When the Sr-Al-Bi compound Sr₆Al₂Bi in Immm is calculated with r2SCAN, the states at the Fermi level per eV per atom of its element (Sr 4d) is 0.39, the states at the Fermi level per eV per atom of its element (Al 3p) is 0.64, the states at the Fermi level per eV per atom of its element (Bi 6s) is 0.015 and the states at the Fermi level per eV per atom of its element (Bi 6p) is 0.14.